PBEsol with spin–orbit coupling run on hexagonal SrPtSb (space group P-6m2) finished: transition temperature Tc calculated with μ* set to 0.10 = 1.4 K, transition temperature Tc calculated with μ* set to 0.16 = 0.52 K
r2SCAN run on Zr3Cu2Ga4 (space group C2/m) finished: intraband plasma frequency = 3.15 eV, RMS Fermi velocity = 4.08 ×10⁵ m/s, resistivity–mean free path product (ρλ) = 21.4 ×10⁻¹⁶ Ω m², smallest intraband plasma frequency = 2.77 eV, maximum plasma energy ħω_p = 3.46 eV, ρλ product along the best axis = 18.2 ×10⁻¹⁶ Ω m²
PBEsol+SOC run on CeZnPO (space group R-3m), -0.75% biaxial strain in the (10-10) plane finished: density of states within about 0.2 eV of the Fermi energy = 1.357 states/eV per atom, maximum atom-resolved spin moment = 0.797 Bohr magnetons, maximum on-site orbital magnetic moment (absolute value) = 0.681 Bohr magnetons
r2SCAN+U run on CrSnAsO6 (space group P42nm), at 600 K finished: phonon frequency at which cumulative κ_lat reaches 50% of the total = 93 cm⁻¹, phonon frequency at which cumulative κ_lat reaches 90% of the total = 229 cm⁻¹
r2SCAN run on monoclinic Ta6Ru5Rh (space group C2/m) finished: Ta–Ru nearest-neighbor distance = 2.63 Å, Ta–Rh nearest-neighbor distance = 2.66 Å
r2SCAN run on PbNb2O6 (space group C2/c) finished: net spin moment = 0.0 Bohr magnetons per atom
r2SCAN+rVV10 with HSE06 band edges run on monoclinic AgInSeS (space group Cc), silver vacancy, under the most favorable growth conditions for the defect finished: ΔEf(q = 0) with the Fermi energy at the VBM = 1.11 eV, ΔEf(q = -1) with the Fermi energy at the VBM = 1.17 eV
r2SCAN run on Sr3Y2Ge3O12 garnet finished: energy above the convex hull = 0.0 meV atom⁻¹, cohesive energy Ec = 5.87 eV/atom, D_calc = 5.01 g/cm^3
r2SCAN run on monoclinic EuV2O6 (space group C2/m) finished: E_form = -2.8 eV/atom
HSE06+BSE run on rhombohedral Cs2MgC2O6 (space group R-3m) finished: binding energy of the first direct exciton = 1.467 eV, n at 589 nm including e–h interaction = 1.673
r2SCAN+rVV10 shifted to the HSE06 gap run on SrAg2Br4 (space group C2/m) finished: refractive index (589 nm, nearly ⊥ bc plane) = 1.92, principal refractive index at 589 nm (axis inclined 3° to c) = 1.96, n (E ∥ b, λ = 589 nm) = 1.99
r2SCAN run on Cs4Pa3Ge4O17 (space group C2/m) finished: DOS at the Fermi level (SOC included) = 0.41 per eV per atom